Computed values

We ran the study of adsorption in HSE06+D4 (starting from r2SCAN's structures) on a (010)-oriented AgCuMgSiS4 surface (Pc) and found that its adsorption energy E_ads of CO calculated using HSE06 with the D4 dispersion correction is -0.56 eV.